| Formula | Space group | Method | Computed lowest direct band-gap energy E_dir [eV] |
|---|---|---|---|
| C4H12Br6O4Ta2 | #2 | HSE06+D3(BJ) | 3.673 |